DFT results

With r²SCAN, we obtain for orthorhombic Yb₂NaF₇ in Cmm2 a principal component of the electric field gradient at the sodium site of 2.70 ×10²¹ V/m², an EFG asymmetry (Na) of 0.53, a magnitude of e²qQ/h at the Na site of 6.78 MHz and a highest-frequency Na NQR line of 3.54 MHz.
Calculations on orthorhombic CrZrB₂ in Amm2 with r²SCAN yield a principal component of the electric field gradient at the zirconium site of 2.90 ×10²¹ V/m², an EFG asymmetry (Zr) of 0.90, a magnitude of e²qQ/h at the Zr site of 12.4 MHz, a highest-frequency Zr NQR line of 3.32 MHz, a principal component of the electric field gradient at the chromium site of 2.11 ×10²¹ V/m² and an EFG asymmetry (Cr) of 0.29.
Calculations on orthorhombic BiSn₂Pt₃ in Cmcm with r²SCAN yield a principal component of the electric field gradient at the tin site of 5.61 ×10²¹ V/m², an EFG asymmetry (Sn) of 0.20, a principal component of the electric field gradient at the bismuth site of -6.07 ×10²¹ V/m², a magnitude of e²qQ/h at the Bi site of 61.9 MHz and a highest-frequency Bi NQR line of 10.3 MHz.
Calculations on tavorite-type iron fluorosulfate in C2/c with r2SCAN+U yield a principal component of the electric field gradient at the iron site of 2.16 ×10²¹ V/m², an EFG asymmetry (Fe) of 0.45, a principal component of the electric field gradient at the sulfur site of -1.08 ×10²¹ V/m², an EFG asymmetry (S) of 0.86, a magnitude of e²qQ/h at the S site of 1.80 MHz and a highest-frequency S NQR line of 1.01 MHz.
With r2SCAN+rVV10, we obtain for monoclinic Y₆Ge₂SbSe₃ in C2/m a principal component of the electric field gradient at the germanium site of 0.88 ×10²¹ V/m², an EFG asymmetry (Ge) of 0.19, a magnitude of e²qQ/h at the Ge site of 4.18 MHz, a highest-frequency Ge NQR line of 0.695 MHz, a principal component of the electric field gradient at the antimony site of 2.09 ×10²¹ V/m² and an EFG asymmetry (Sb) of 0.31.
With r²SCAN, we obtain for monoclinic Ag₃O in P2₁/m a principal component of the electric field gradient at the oxygen site of -3.90 ×10²¹ V/m², an EFG asymmetry (O) of 0.14, a magnitude of e²qQ/h at the O site of 2.41 MHz and a highest-frequency O NQR line of 0.721 MHz.
With r²SCAN, we obtain for monoclinic Bi₂Sn₄In₅ in C2/m a principal component of the electric field gradient at the bismuth site of 17.9 ×10²¹ V/m², an EFG asymmetry (Bi) of 0.97, a magnitude of e²qQ/h at the Bi site of 182 MHz and a highest-frequency Bi NQR line of 27.9 MHz.
With r²SCAN, we obtain for rhombohedral ordered Y₂AgGa₀.₅Al₀.₅ in R3̄m a principal component of the electric field gradient at the aluminum site of -0.09 ×10²¹ V/m², an EFG asymmetry (Al) of 0.00, a magnitude of e²qQ/h at the Al site of 0.318 MHz and a highest-frequency Al NQR line of 0.095 MHz.